Simulation summary

Within r2SCAN, monoclinic SrPd$_2$InSn (P2$_1$/m) is found to have an interband contribution to ε$_2$ at 3 eV of 5.7 and an interband contribution to ε$_2$ at 5 eV of 5.2.
Electrons in the conduction band of monoclinic MgB$_{12}$C$_2$ (C2/c) was studied in HSE06+SOC, where its 300 K Seebeck coefficient when doped to 1e+18 carriers per cubic centimeter equals -386 μV K⁻¹, its 300 K Seebeck coefficient when doped to 1e+19 carriers per cubic centimeter equals -199 μV K⁻¹, its 300 K Seebeck coefficient when doped to 1e+20 carriers per cubic centimeter equals -96 μV K⁻¹ and its 300 K Seebeck coefficient when doped to 1e+21 carriers per cubic centimeter equals -44 μV K⁻¹.
Within r2SCAN, orthorhombic Na$_2$Ga$_2$GeS$_6$ (Fdd2) is found to have an E above hull of 0.0 meV atom⁻¹, a cohesive energy of 3.64 eV atom⁻¹ and a crystallographic density D$_x$ of 2.86 g/cc. In the lab, Na2Ga2GeS6 (Fdd2) shows a density of 2.944 g/cm³ (orthorhombic, calculated from X-ray cell).
Within r2SCAN+rVV10 and r2SCAN, Ag3VSe3S (R3m) is found to have a peak electromechanical coupling k² of the shear thickness mode of 3.1 %, a largest effective transverse piezoelectric coefficient of a clamped film of 0.17 C/m2 and a highest figure of merit for piezoelectric energy harvesting of 0.46 GPa.
rhombohedral V$_3$Cr$_3$RhGa (R3) was studied in optB86b-vdW, where its density of states within about 0.2 eV of the Fermi energy equals 1.496 states/eV per atom.
orthorhombic CsNa$_2$BO$_3$ (Pmmn) was studied in r2SCAN, where its E above hull equals 0.0 meV atom⁻¹, its cohesive energy equals 4.63 eV atom⁻¹ and its crystallographic density D$_x$ equals 3.93 g/cc.
rhombohedral SrPb$_3$S$_4$ (R$\bar{3}$m) was studied in r2SCAN+rVV10, where its elastic shear modulus equals 33 GPa and its Young's modulus of elasticity equals 83 GPa.
Within r2SCAN+rVV10, rhombohedral SnSbSe$_3$ (R3m) is found to have an incompressibility of 39 GPa.